r2SCAN with independent particles and HSE06's gap, where absorption reaches 1 per μm gives LuAM (Lu4Al2O9) (gap: HSE06, wavelength: 589, thickness: 500) (remark: by direct transitions alone, 0.06 eV above the indirect gap) a photon energy at which the absorption coefficient reaches 1 μm⁻¹ of 5.80 eV.
r2SCAN with independent particles and HSE06's gap, where absorption reaches 1 per μm predicts that orthorhombic ordered Sc0.5Al0.5N [Pna2_1, orthorhombic] has a photon energy at which the absorption coefficient reaches 1 μm⁻¹ of 4.52 eV.
r2SCAN+U with independent particles and HSE06's gap, where absorption reaches 1 per μm predicts that CuV2O6 [P-1] (gap: HSE06, wavelength: 589, thickness: 500) (remark: by direct transitions alone, 0.41 eV above the indirect gap) has a photon energy at which the absorption coefficient reaches 1 μm⁻¹ of 3.74 eV.